Computed values

r²SCAN run on Ta₃Mn₂SiC (Fd-3m) (remark: the magnetic order is undecided) finished: net magnetic moment μ = 0.41 μB/atom
r²SCAN run on LaIr₃Be₂ (P6/mmm) finished: net magnetic moment μ = 0.00 μB/atom